{"compound": "Pd12Cu5Au", "space_group": "C2/m, no. 12", "method": "DFT-r2SCAN", "calculated band gap with spin-orbit coupling [eV]": 0.00}
{"compound": "C16H16O5", "space_group": "C2", "method": "r2SCAN+rVV10", "electrons per atom (filled shells, C 2p)": 2.7, "band centre from the valence band top (filled shells, C 2p) [eV]": -4.90, "electrons per atom (filled shells, H 1s)": 0.7, "band centre from the valence band top (filled shells, H 1s) [eV]": -5.28, "electrons per atom (filled shells, O 2p)": 4.5, "band centre from the valence band top (filled shells, O 2p) [eV]": -3.85}
{"compound": "C15H11ClO", "space_group": "P-1, no. 2", "method": "r2SCAN+rVV10", "formation energy [eV per atom]": -0.06}
{"compound": "ScHf2Rh5", "space_group": "Pbam", "method": "DFT-r2SCAN", "states at the Fermi level [per eV per atom]": 0.63}
{"compound": "Ir2TiAl4", "space_group": "R-3m", "method": "HSEsol", "volume [Å³ per atom]": 15.0}
{"compound": "Ho(IO3)3", "space_group": "P21/c, no. 14", "method": "DFT-r2SCAN", "remark": "4f levels left out", "energy above hull [meV/atom]": 0.0, "density [g/cm³]": 5.82, "formation energy with spin-orbit coupling [eV/atom]": -1.057, "measured": "Ho(IO3)3 (phase not stated): density = 5.92 g/cm³ (calculated X-ray density), formation enthalpy = -1381 kJ/mol (298.15 K)"}
{"compound": "montroydite (HgO)", "space_group": "Pnma, no. 62", "system": "electrons in the conduction band", "method": "r2SCAN with spin–orbit coupling", "Seebeck coefficient at 600 K (doping 1e+18 per cm³) [μV/K]": -669, "Seebeck coefficient at 600 K (doping 1e+19 per cm³) [μV/K]": -471, "Seebeck coefficient at 600 K (doping 1e+20 per cm³) [μV/K]": -273, "Seebeck coefficient at 600 K (doping 1e+21 per cm³) [μV/K]": -82}
{"compound": "Y6W0.75Te0.25O12", "space_group": "R-3, no. 148", "system": "randomly substituted solid solution", "method": "DFT-HSE06", "calculated band gap with spin-orbit coupling [eV]": 4.48, "calculated least direct gap [eV]": 4.72, "calculated gap bowing [eV]": 1.20, "bowing with spin-orbit coupling [eV]": 1.36}
{"compound": "NbMnCoIr", "space_group": "Pmmm", "method": "DFT-r2SCAN", "mean Bader basin volume (Nb) [Å³]": 12.9, "mean Bader basin volume (Mn) [Å³]": 11.0, "mean Bader basin volume (Co) [Å³]": 13.7, "mean Bader basin volume (Ir) [Å³]": 20.4}
{"compound": "BaPtS2", "space_group": "Cmcm", "method": "r2SCAN with spin–orbit coupling", "remark": "The undoped crystal's own electrons and holes change the coefficient by 10 μV/K or more up to 10¹⁹ per cm³ at 300 K, up to 10²⁰ at 600 K and up to 10²⁰ at 900 K, and the second set's often at heavier doping and lower temperature too. Those values, of which some even have their sign reversed, hang on the gap, and on giving electrons and holes the same relaxation time. r2SCAN usually makes a gap too narrow. HSE06 gives these bands a gap of 0.92 eV", "undoped Seebeck coefficient (300 K) [μV/K]": 32, "undoped Seebeck coefficient (600 K) [μV/K]": -22, "undoped Seebeck coefficient (900 K) [μV/K]": -33}
{"compound": "Ru2PdPt3", "space_group": "P4/mmm, no. 123", "method": "DFT-r2SCAN", "magnetisation [T]": 0.22, "spin polarisation at Fermi level [%]": 24}
{"compound": "Pa8ZrS17", "space_group": "C2/m, no. 12", "method": "DFT-r2SCAN", "site moments (Zr) [μB]": 0.21}
{"compound": "ordered TiFeCoIn0.5Ga0.5", "space_group": "P-4m2, no. 115", "method": "DFT-r2SCAN", "colour CIELAB (L*)": 75, "colour CIELAB (a*)": 0.00, "colour CIELAB (b*)": -5, "colour CIELAB (C*)": 5}
{"compound": "HfSn3O5", "space_group": "P21/c, no. 14", "method": "r2SCAN+rVV10", "formation energy [eV per atom]": -2.18}
{"compound": "NpSb2", "space_group": "P4/nmm", "method": "DFT-PBEsol", "remark": "not the ground state", "calculated band gap [eV]": 0.00}
{"compound": "YMnB4", "space_group": "Pbam, no. 55", "method": "DFT-PBE", "formation energy [eV per atom]": -0.65}
{"compound": "Al2(CN2)3", "space_group": "R-3c", "system": "holes", "method": "HSE06 with spin–orbit coupling", "highest power factor over relaxation time (300 K) [×10¹⁰ W/(m K² s)]": 25, "highest power factor over relaxation time (600 K) [×10¹⁰ W/(m K² s)]": 54, "highest power factor over relaxation time (900 K) [×10¹⁰ W/(m K² s)]": 70}
{"compound": "BaAu2GeSeS3", "space_group": "P1, no. 1", "method": "r2SCAN+rVV10", "electrons per atom (filled shells, Ge 4p)": 2.2, "electrons per atom (filled shells, Se 4p)": 4.7, "band centre from the valence band top (filled shells, Se 4p) [eV]": -3.32, "electrons per atom (filled shells, S 3p)": 4.8, "band centre from the valence band top (filled shells, S 3p) [eV]": -3.65}
{"compound": "ZrTiPd", "space_group": "P4/mmm, no. 123", "system": "(110) slab, 9.0 Å thick film", "method": "DFT-r2SCAN", "work function [eV]": 3.81}
{"compound": "Fe3Ti(PO4)6", "space_group": "R3, no. 146", "method": "r2SCAN+U", "log moment slope with log volume": 0.04, "hydrostatic bulk modulus [GPa]": 28.9}
{"compound": "YScO3", "space_group": "Ibca, no. 73", "system": "Sc_i defect, growth conditions giving the lowest defect formation energy", "method": "r2SCAN with HSE06 band edges", "formation energy with Fermi level at valence band top (charge +3) [eV]": -9.46, "formation energy with Fermi level at valence band top (charge +2) [eV]": -5.46, "formation energy with Fermi level at valence band top (charge 0) [eV]": 3.63, "formation energy with Fermi level at valence band top (charge -1) [eV]": 8.51, "formation energy with Fermi level at valence band top (charge -2) [eV]": 13.58}
{"compound": "Cs2TaOBr5", "space_group": "I4mm, no. 107", "system": "at the lattice parameters of Cs2TaOCl5", "method": "DD-RSH-CAM", "calculated smallest direct gap [eV]": 4.234}
{"compound": "monoclinic LaPO4", "system": "free holes", "method": "r2SCAN with spin–orbit coupling", "Seebeck coefficient at 300 K (doping 1e+18 per cm³) [μV/K]": 657, "Seebeck coefficient at 300 K (doping 1e+19 per cm³) [μV/K]": 460, "Seebeck coefficient at 300 K (doping 1e+20 per cm³) [μV/K]": 269, "Seebeck coefficient at 300 K (doping 1e+21 per cm³) [μV/K]": 119}
{"compound": "La7AsBr12", "space_group": "R-3, no. 148", "method": "r2SCAN+rVV10", "states at the Fermi level per eV per atom of its element (La 5d)": 0.57, "states at the Fermi level per eV per atom of its element (La 4f)": 0.082, "states at the Fermi level per eV per atom of its element (As 4s)": 0.00, "states at the Fermi level per eV per atom of its element (As 4p)": 0.020, "states at the Fermi level per eV per atom of its element (Br 4p)": 0.032}